Computed values

B3 AlAs, Si replacing Al / HSE (remark: shallow levels aren't counted) / equilibrium charge state over the whole gap 1 e